First-principles data

When a cubic NaCl(100)/cubic C(100) stack is calculated with r2SCAN+rVV10, the minimum interfacial distance is 2.58 angstrom. When Y3Mg3PdPtCu [P-6] is calculated with r²SCAN, the interband contribution to ε2 at 3 eV is 8.7 and the interband contribution to ε2 at 5 eV is 4.9. We ran r²SCAN on Ca2 Ge1 Si1 [Amm2] and found that its shortest Ge–Si distance is 2.51 angstrom, its shortest Ca–Si distance is 3.09 angstrom and its shortest Ca–Ge distance is 3.10 angstrom. We ran r2SCAN+rVV10 on Nb1 P2 S6 [P1] (at 600 K) and found that its κL along a is 2.5 W m-1 K-1, its κL,b is 2.5 W m-1 K-1 and its lattice part of the thermal conductivity along c is 1.1 W m-1 K-1. When Au2 Hf1 Zn8 [Immm] is calculated with r²SCAN, the N(EF) with SOC is 0.26 per eV per atom. When Ge1 In2 Sr8 [C2/m] is calculated with r²SCAN, the Drude plasma energy ħΩ_p is 1.47 eV, the rms Fermi velocity ⟨v_F²⟩^(1/2) is 3.09 ×10⁵ m/s, the electrical resistivity times electron MFP is 73.8 ×10⁻¹⁶ Ω m², the ωp,min is 1.32 eV, the max. plasma freq. is 1.66 eV and the figure of merit ρλ along the optimal transport axis is 63.3 ×10⁻¹⁶ Ω m². We ran r2SCAN+rVV10 with HSE06 band edges on the orthorhombic AlInN2(100) [wurtzite (11-20)]/hexagonal MoSe2(0001) heterojunction and found that its barrier height for holes going from AlInN2 to MoSe2 is -0.26 eV and its barrier height for electrons going from MoSe2 to AlInN2 is 0.85 eV. We ran r2SCAN+U on Co1 O10 P2 V2 [P2_1/c] and found that its b-axis hole effective mass is 6.0 mₑ. When CuAu-type NiPt(001) (terminated by half a plane of Ni over Pt) is calculated with r²SCAN, the vacuum work function is 4.24 eV. When Ca2 Mn3 O8 [C2/m] is calculated with r²SCAN, the magnetic moment per atom is 0.00 μB per atom. When Al2 Hf3 [P4_2/mnm] is calculated with r²SCAN, the highest phonon frequency ω_max is 407 cm⁻¹, the average phonon wavenumber is 180 cm⁻¹, the Debye temperature from the first moment of the phonon density of states is 345 K, the largest phonon band gap is 116 cm⁻¹, the energy of zero-point lattice vibrations is 33.4 meV/atom and the specific heat cv at 298 K is 0.195 J/g·K. We ran r²SCAN on B1 Pt1 [P-3m1] and found that its bare Drude plasma energy is 3.32 eV, its smallest eigenvalue of the unscreened plasma frequency tensor is 2.04 eV, its interband transition threshold is 0.41 eV, its fraction of incident sunlight absorbed by an opaque specimen is 49 %, its visible light transmittance of a 10 nm film is 18 % and its ⟨ε2^inter⟩ (800–2500 nm) is 21. We ran r²SCAN on Fe1 Ni4(110) [I4/m] (terminated by Ni over Ni and Fe) and found that its scalar surface stress ½ Tr f (positive if tensile) is 1.7 N/m. We ran r2SCAN+rVV10 on Rb2Gd2Te3S [P3m1] and found that its electron effective mass in the ab plane is 0.57 mₑ and its me* along c is 0.99 mₑ. When Cs4 F5 Rb1 [I4/m] is calculated with r²SCAN, the energy above the convex hull is 5 meV/atom, the E_coh is 3.64 eV per atom and the density is 4.51 g/cc. We ran r2SCAN+rVV10 on Ag2MgSnTe4 [I-4] and found that its density is 5.46 g/cc, its signed distance to the hull of all other phases (positive above) is 35 meV/atom and its E_coh is 3.05 eV per atom. We ran r²SCAN on N5 Ti1 Zr4 [I4/m] and found that its rigidity modulus is 159 GPa and its Young's modulus E is 396 GPa. When a Se vacancy defect in Cu1 La1 O1 Se1 [P4/nmm] is calculated with HSE, the (2+/0) charge transition level above the VBM is 0.52 eV, the (2+/0) charge transition level below the CBM is 2.19 eV, the (0/−) charge transition level above the VBM is 2.27 eV, the (0/−) charge transition level below the CBM is 0.45 eV, the (−/2−) charge transition level above the VBM is 2.28 eV and the (−/2−) charge transition level below the CBM is 0.43 eV. When MnZn6 [Fm-3m] is calculated with r²SCAN, the logarithmic derivative of the magnetic moment with respect to volume is 1.12 and the inverse volume compressibility is 82.9 GPa. When Ni7 Si1 [Fm-3m] is calculated with r²SCAN, the magnetic moment per atom is 0.45 μB per atom. We ran r2SCAN+rVV10 on a cubic ZnS(110)/orthorhombic LaFeO3(001) stack, fit 2 and found that its work of separation (WoS) is 1.17 J/m², its minimum interfacial distance is 1.98 angstrom and its potential step due to the interface dipole is 1.43 eV. When Er2 Hf1 S5 [Pnma] is calculated with a search for surface states (r2SCAN) (remark: 4f levels left out), the computed band gap narrowing due to unoccupied surface states is 0.00 eV, the computed extension of filled surface states into the gap from the valence band edge is 0.00 eV and the computed total extent of surface states into the band gap is 0.00 eV. When Gd2 O3 [R-3c] is calculated with r²SCAN, the site-averaged Gd spin moment (incl. induced contributions) is 7 μ_B. When Cu1 N3 Zr2(011) [Immm] is calculated with r²SCAN, the surface energy per unit area is 1.17 J/m².